We ran r2SCAN+rVV10 shifted to the HSE06 gap on CsSrMnS4 in P2_1/m and found that its refractive index extrapolated to infinite wavelength is 2.60, its high-frequency relative permittivity is 6.78, its RI at 589 nm is 2.44, its birefringence Δn at long wavelengths is 0.317, its Δn(589 nm) is 0.284 and its E_onset (direct absorption, α = 1/μm) is 1.23 eV.
When fluorine substituting for oxygen in In2Ti2O7 in C2/m (site 2c at 0 0 0.5) is calculated with r2SCAN with HSE06 band edges (remark: further charges may be stable), the charge-state transition level (+1/0) referenced to the VBM is 3.89 eV and the donor ionization energy (+1/0) is 0.98 eV.
When Tl2ZrSi3O9 in P6_3/m is calculated with r2SCAN meta-GGA, the mean Bader basin volume V_Bader of Tl is 28.7 Å³, the mean Bader basin volume V_Bader of Zr is 10.0 Å³, the mean Bader basin volume V_Bader of Si is 2.8 Å³ and the mean Bader basin volume V_Bader of O is 15.9 Å³.
When Nb2Pd9Zn in P4/mmm is calculated with r2SCAN meta-GGA, the mean imaginary part of the interband dielectric function from 800 to 2500 nm is 40.
When HfTiAsB in P6_3mc (on the lattice of HfTiAsP) is calculated with HSEsol, the calculated electronic band gap is 0.00 eV.
When CsCdP in P4/nmm is calculated with PET-MAD-S 1.6 (machine-learned potential), the wavenumber of the lowest-lying optical phonon at the Brillouin zone centre (negative if imaginary) is 60.29 cm⁻¹.
When Mn2Te3Se in Pm is calculated with r2SCAN+rVV10, the absolute value of the spin moment μS at the Mn site (SOC included) is 3.56 μB, the absolute value of the spin moment μS at the Te site (SOC included) is 0.22 μB and the net spin magnetisation including spin-orbit coupling is 6.31 μB per formula unit.
We ran r2SCAN+rVV10 on Cs3NaTh2S6 in C2/m and found that its atomic volume is 31.1 Å^3/atom.
We ran r2SCAN meta-GGA on the (100) surface of Zr2Ti4MoN7 in C2/m (9.6 Å film) and found that its calculated electronic band gap is 0.00 eV.
We ran r2SCAN+U on CrRhO4 in P2_1/c and found that its site-resolved magnetic moment (Cr) is 1.94 μB and its site-resolved magnetic moment (Rh) is -0.49 μB.
We ran GGA-PBEsol on HfPtZn4 in P6/mmm and found that its electronic density of states near the Fermi level (within about 0.2 eV) is 0.263 states/eV per atom, its VRH shear modulus G is 61.57 GPa, its Young's modulus E in the Hill approximation is 161.8 GPa, its elastic stiffness c11 is 242.4 GPa, its elastic stiffness c12 is 93.71 GPa and its elastic stiffness c13 is 98.38 GPa.
When Cs4Hg3Cl10 in I4/mmm is calculated with r2SCAN+rVV10, the energy above the hull (EAH) is 1 meV per atom, the atomisation energy per atom is 2.69 eV per atom, the ρ is 4.67 g/cm3 and the ΔEf with SOC is -1.596 eV per atom.